{"formula": "KNa2AsO4", "sg": "I-42m", "xc": "SevenNet-0 (machine-learned potential)", "unit cell volume [Å³]": 253.7, "number of atoms in the cell": 16}
{"formula": "Na2BeGeS4", "sg": "I-4", "xc": "PET-MAD-S 1.6 (machine-learned potential)", "volume of the unit cell [Å³]": 331.8, "number of atoms in the cell": 16}